First-principles data

Crystal  Symmetry  Method  Result
PtRu2  I4/mmm  r²SCAN+SOC  conventional cell volume (6 atoms) 84.60 Å³
AgAu  P4/mmm  CHGNet 0.3.0 (machine-learned potential)  conventional cell volume (Z = 1) 36.06 Å³
příbramite (copper antimony diselenide)  Pnma  MACE-MPA-0 (machine-learned potential)  conventional cell volume (16 atoms) 391.9 Å³
AgRbO2  Cmcm  r²SCAN  conventional cell volume (16 atoms) 338.7 Å³; volume per atom 21.17 Å³
W2MoTa6Ti3  Immm  PET-OMAD-S (machine-learned potential)  conventional cell volume (Z = 2) 402.6 Å³
V3Si5Ge  C2  r²SCAN  conventional cell volume (Z = 2) 230.5 Å³
RuBiBaO6  P312  r²SCAN  conventional cell volume (9 atoms) 146.5 Å³
GaLa3O  P4/mmm  LAK  conventional cell volume 130.8 Å³; number of formula units Z 1; volume per atom 26.16 Å³
ZrNiAuIn  P4mm  PET-OMat-S (machine-learned potential)  conventional cell volume 74.86 Å³; number of formula units Z 1; volume per atom 18.72 Å³
NbLa3O7  Cmcm  PET-OMat-S (machine-learned potential)  conventional cell volume 672.1 Å³; number of formula units Z 4
diamond cubic silicon  Fd-3m  GGA-PBE  conventional cell volume 163.7 Å³; number of atoms in the cell 8
NaHg2MnCl8  P-1  r²SCAN+U+rVV10  conventional cell volume (Z = 1) 293.5 Å³; volume per atom 24.46 Å³
Ba3Cu6SiGe2  C2/c  r²SCAN  conventional cell volume (Z = 4) 1045 Å³; volume per atom 21.78 Å³
diantimony tetroxide  Pnna  r²SCAN+rVV10  conventional cell volume (24 atoms) 312.2 Å³
TaRh  P4/mmm  r²SCAN  conventional cell volume (2 atoms) 31.22 Å³
B2BrI5  Pm  HSE06+D3  conventional cell volume 341.3 Å³; number of formula units Z 1